DFT results

Ca$_2$Pt$_3$InGa$_4$ in No. 115 | DFT-r2SCAN | imaginary part of the dielectric constant due to interband transitions at 3 eV 6.8 | imaginary part of the dielectric constant due to interband transitions at 5 eV 6.3